Calculated properties

Within DFT-r2SCAN, Sc2FeCo2 in Immm is found to have a states at the Fermi level per eV per atom of its element (Sc 3d) of 0.61, a states at the Fermi level per eV per atom of its element (Fe 3d) of 0.45 and a states at the Fermi level per eV per atom of its element (Co 3d) of 0.50.
Within DFT-r2SCAN, palladium copper arsenide (PdCuAs) in #107 is found to have a states at the Fermi level per eV per atom of its element (Pd 4d) of 0.28, a states at the Fermi level per eV per atom of its element (Cu 3d) of 0.12, a states at the Fermi level per eV per atom of its element (As 4s) of 0.067 and a states at the Fermi level per eV per atom of its element (As 4p) of 0.50.
cerium bismuth plutonium oxide (CeBiPuO2) in #107 was studied in DFT-r2SCAN, where its states at the Fermi level per eV per atom of its element (O 2p) equals 0.038.
strontium neptunium plutonium nitride (Sr2NpPuN4) in #10 was studied in DFT-r2SCAN, where its states at the Fermi level per eV per atom of its element (Sr 4d) equals 0.034, its states at the Fermi level per eV per atom of its element (Np 6d) equals 0.025, its states at the Fermi level per eV per atom of its element (Np 5f) equals 0.11, its states at the Fermi level per eV per atom of its element (Pu 6d) equals 0.019, its states at the Fermi level per eV per atom of its element (Pu 5f) equals 0.49 and its states at the Fermi level per eV per atom of its element (N 2p) equals 0.015.
SrAg3Au2 intermetallic in #191 was studied in DFT-r2SCAN, where its states at the Fermi level per eV per atom of its element (Sr 4d) equals 0.43, its states at the Fermi level per eV per atom of its element (Ag 4d) equals 0.059 and its states at the Fermi level per eV per atom of its element (Au 5d) equals 0.052.
Within DFT-r2SCAN, Sn2AgGeSe4 in #10 is found to have a states at the Fermi level per eV per atom of its element (Ag 4d) of 0.10, a states at the Fermi level per eV per atom of its element (Sn 5s) of 0.24, a states at the Fermi level per eV per atom of its element (Sn 5p) of 0.074, a states at the Fermi level per eV per atom of its element (Ge 4s) of 0.075, a states at the Fermi level per eV per atom of its element (Ge 4p) of 0.12 and a states at the Fermi level per eV per atom of its element (Se 4p) of 0.31.
ThCu5In intermetallic in #62 was studied in DFT-r2SCAN, where its states at the Fermi level per eV per atom of its element (Th 6d) equals 0.63, its states at the Fermi level per eV per atom of its element (Th 5f) equals 0.25, its states at the Fermi level per eV per atom of its element (Cu 3d) equals 0.090, its states at the Fermi level per eV per atom of its element (In 5s) equals 0.025 and its states at the Fermi level per eV per atom of its element (In 5p) equals 0.54.
Within DFT-r2SCAN, Ca2CuIn3 intermetallic in #25 is found to have a states at the Fermi level per eV per atom of its element (Ca 3d) of 0.30, a states at the Fermi level per eV per atom of its element (Cu 3d) of 0.069, a states at the Fermi level per eV per atom of its element (In 5s) of 0.020 and a states at the Fermi level per eV per atom of its element (In 5p) of 0.38.
zirconium tin silicide (Zr6Sn2Si) in #189 was studied in DFT-r2SCAN, where its states at the Fermi level per eV per atom of its element (Zr 4d) equals 0.49, its states at the Fermi level per eV per atom of its element (Sn 5s) equals 0.004, its states at the Fermi level per eV per atom of its element (Sn 5p) equals 0.10 and its states at the Fermi level per eV per atom of its element (Si 3p) equals 0.024.
Within DFT-r2SCAN, Rh3BSb in #2 is found to have a states at the Fermi level per eV per atom of its element (Rh 4d) of 0.41, a states at the Fermi level per eV per atom of its element (B 2p) of 0.058, a states at the Fermi level per eV per atom of its element (Sb 5s) of 0.037 and a states at the Fermi level per eV per atom of its element (Sb 5p) of 0.16.
Hf4Fe3Cu in P4/mmm was studied in DFT-r2SCAN, where its states at the Fermi level per eV per atom of its element (Hf 5d) equals 0.53, its states at the Fermi level per eV per atom of its element (Fe 3d) equals 0.41 and its states at the Fermi level per eV per atom of its element (Cu 3d) equals 0.18.
Within DFT-r2SCAN, Ca2Zn15Ga2 intermetallic in #166 is found to have a states at the Fermi level per eV per atom of its element (Ca 3d) of 0.43, a states at the Fermi level per eV per atom of its element (Zn 3d) of 0.006, a states at the Fermi level per eV per atom of its element (Ga 4s) of 0.034 and a states at the Fermi level per eV per atom of its element (Ga 4p) of 0.25.